When ScLaS₂ (space group R3m) (lattice parameters set to LaYS₂ values) is calculated with LDA (VWN) (remark: doubtful), the average electron speed at the Fermi level is 2.855 10⁵ m/s.
We ran r²SCAN on V₂WSiC₄ (space group P3m1) and found that its lowest zone-centre optic mode frequency (negative when imaginary) is 88.00 1/cm.
When BaPd3In2 (space group P6/mmm) is calculated with r²SCAN, the ε2^inter(0.5 eV) is 34, the ε2^inter(0.75 eV) is 26, the ε2^inter(1 eV) is 23, the ε2^inter(1.25 eV) is 23, the ε2^inter(1.5 eV) is 26 and the ε2^inter(2 eV) is 10.
When a fluorine vacancy (V_F) in ordered Ga₀.₅Al₀.₅F₃ (space group R3̄) (Δμ at the growth limit of lowest defect ΔHf) is calculated with r²SCAN with HSE06 band edges, the formation energy ΔEf with the Fermi level at the center of the bandgap is 0.33 eV.
We ran r²SCAN shifted to the HSE06 gap on AlAg₅F₈ (space group I4̄) and found that its ordinary refractive index at 589 nm is 1.70 and its n (E ∥ c, λ = 589 nm) is 1.69.
We ran PBEsol+DMFT at 600 K with a fixed double counting on Al₃IrTi₂ (space group P6₃/mmc) and found that its DMFT magnetic-ion character of the band-edge states (lesser of the two edge values, 0 if there is no gap or a broad band defines it) is 0.00 %.
We ran r²SCAN on PbRa₂O₄ (space group I4/mmm) and found that its square root of the per-axis mean-square displacement (MSD) of Ra at 0 K is 0.034 Å, its square root of the per-axis mean-square displacement (MSD) of Pb at 0 K is 0.027 Å and its square root of the per-axis mean-square displacement (MSD) of O at 0 K is 0.069 Å.
We ran r²SCAN with HSE06 band edges on chlorine on the oxygen site (Cl_O) in DyOF (space group R3̄m) and found that its number of unpaired electrons in the +1 charge state is 0.00, its number of unpaired electrons in the 0 charge state is 1 and its number of unpaired electrons in the -1 charge state is 0.00.
When interstitial beryllium (Beᵢ) in BeHgS₂ (space group Pna2₁) is calculated with r²SCAN with HSE06 band edges, the number of unpaired electrons in the +2 charge state is 0.00, the number of unpaired electrons in the +1 charge state is 1 and the number of unpaired electrons in the 0 charge state is 0.00.
When Fe₃Ta₄ (space group P6/mmm) is calculated with r²SCAN, the orbital-resolved DOS at EF for Ta 5d (eV⁻¹ per Ta atom) is 0.67 and the orbital-resolved DOS at EF for Fe 3d (eV⁻¹ per Fe atom) is 0.57.
We ran AFQMC on cohesion (against r²SCAN) on Cs2LiSbCl6 (space group Fm-3m) and found that its AFQMC correction to the cohesive energy is 0.10 eV per atom.
When AuV₂C (space group R3̄m) is calculated with r²SCAN, the theoretical band gap Eg is 0.0 eV.
When a-Co₈₄B₈P₈ is calculated with r²SCAN (remark: a learned potential made the glass), the mass density ρm is 8.361 g/cm^3, the mean number of nearest neighbours is 12.2, the bond length (mean) is 2.453 Å and the formation energy E_f is 0.009 eV per atom.
When InCu₃Ba (space group I4mm) is calculated with LDA, the density of states within about 0.2 eV of the Fermi energy is 0.400 states/eV per atom.
When an oxygen vacancy (V_O) in Y₂Ba₂O₅ (space group C2/m) (Wyckoff site 2a, x = 0, y = 0, z = 0) is calculated with r²SCAN with HSE06 band edges (remark: further charges may be stable), the 0–0 transition energy for hole capture starting from charge state +1 is 2.77 eV and the mean phonon energy ħω for hole capture at q = +1 is 42 meV.
When AlTi₂Hf₃ (space group Cmmm) is calculated with r²SCAN, the occupation n_5d per Hf atom is 3.1, the band center ε_5d − EF of occupied Hf states is -1.54 eV, the occupation n_3d per Ti atom is 2.8, the band center ε_3d − EF of occupied Ti states is -1.13 eV, the occupation n_3p per Al atom is 2.5 and the band center ε_3p − EF of occupied Al states is -2.39 eV.